Simulation summary

Task: estimate the the study of adsorption in HSE06 (starting from r2SCAN's structures) result for the (102) surface of Al2SbAs (I-42d).
Answer: HSE06 adsorption energy of O 0.16 eV, HSE06 adsorption energy of S -0.33 eV and E_ads(O) − E_ads(S) (HSE06) 0.50 eV